the Boltzmann equation for a metal (r²SCAN, scaled by Ziman's formula, with PBEsol's spin-orbit correction) gives Zr4P3Te (P-6m2, no. 187) (spin-orbit: if heavy) a phonon-limited resistivity at 77 K by Ziman's formula of 4.34 μΩ cm.
r²SCAN+rVV10 gives Y6Sb2Te3Se (C2/m, no. 12) an elastic constant (C11) of 153 GPa, an elastic constant (C12) of 21.8 GPa, an elastic constant (C13) of 26.9 GPa, an elastic constant (C22) of 117 GPa, an elastic constant (C23) of 66.2 GPa and an elastic constant (C33) of 111 GPa.